Compound & Space group & Functional & Result \\
\hline
Sc$_{2}$AgZn & No. 63 & DFT (r2SCAN) & elastic tensor component C$_{44}$ 24.4 GPa; elastic tensor component C$_{55}$ 58.9 GPa; elastic tensor component C$_{66}$ 52.5 GPa \\
Ca$_{3}$In$_{4}$Sn & No. 63 & DFT (r2SCAN) & elastic tensor component C$_{44}$ 24.8 GPa; elastic tensor component C$_{55}$ 25.4 GPa; elastic tensor component C$_{66}$ 18.6 GPa \\
CuSO3 & C2/m & r2SCAN+rVV10 & elastic tensor component C$_{44}$ 15.9 GPa; elastic tensor component C$_{55}$ 13.6 GPa; elastic tensor component C$_{66}$ 29.1 GPa; elastic tensor component C$_{15}$ 0.0 GPa; elastic tensor component C$_{25}$ -5.0 GPa; elastic tensor component C$_{35}$ 3.5 GPa \\
C$_{14}$H$_{17}$ClN$_{2}$ & No. 2 & r2SCAN+rVV10 & elastic tensor component C$_{24}$ 2.5 GPa; elastic tensor component C$_{25}$ 0.7 GPa; elastic tensor component C$_{26}$ 2.4 GPa; elastic tensor component C$_{34}$ 2.1 GPa; elastic tensor component C$_{35}$ -2.4 GPa; elastic tensor component C$_{36}$ -1.5 GPa \\
K$_{2}$ZrTe$_{3}$ & No. 14 & r2SCAN+rVV10 & elastic tensor component C$_{11}$ 18.9 GPa; elastic tensor component C$_{12}$ 16.2 GPa; elastic tensor component C$_{13}$ 16.0 GPa; elastic tensor component C$_{22}$ 31.5 GPa; elastic tensor component C$_{23}$ 9.2 GPa; elastic tensor component C$_{33}$ 40.4 GPa \\
V$_{2}$WSe$_{6}$ & No. 12 & r2SCAN+rVV10 & elastic tensor component C$_{11}$ 50.9 GPa; elastic tensor component C$_{12}$ 14.1 GPa; elastic tensor component C$_{13}$ 37.6 GPa; elastic tensor component C$_{22}$ 140 GPa; elastic tensor component C$_{23}$ 11.8 GPa; elastic tensor component C$_{33}$ 70.1 GPa \\
MoPt$_{6}$Ga & No. 123 & DFT (r2SCAN) & elastic tensor component C$_{11}$ 344 GPa; elastic tensor component C$_{12}$ 213 GPa; elastic tensor component C$_{13}$ 207 GPa; elastic tensor component C$_{33}$ 337 GPa; elastic tensor component C$_{44}$ 96.0 GPa; elastic tensor component C$_{66}$ 110 GPa \\
Co2Ni8Rh & C2/m & DFT (r2SCAN) & elastic tensor component C$_{46}$ -5.7 GPa \\